r²SCAN gives Ag4Zn8Ge in Pmm2, No. 25 an average Bader volume of Ag of 18.5 Å³, an average Bader volume of Zn of 14.2 Å³ and an average Bader volume of Ge of 23.5 Å³. LDA predicts that In2SnSTe2 in P3m1, No. 156 (constrained to the In2GeSTe2 lattice) has a lowest zone-center optical phonon frequency (negative if imaginary) of 70.93 cm⁻¹. r²SCAN gives LaMg2Ge2 in P4/mmm, No. 123 a number of 5d electrons per lanthanum atom in filled states of 2.4, a DOS-weighted average of E − EF over occupied La 5d states of -2.18 eV, a number of 4f electrons per lanthanum atom in filled states of 0.2, a DOS-weighted average of E − EF over occupied La 4f states of -1.44 eV, a number of 4s electrons per germanium atom in filled states of 1.5 and a DOS-weighted average of E − EF over occupied Ge 4s states of -8.66 eV. HSE06 predicts that Rb2UI4F2 in C2/m, No. 12 has a largest sphere-integrated U moment magnitude of 1.57 μB.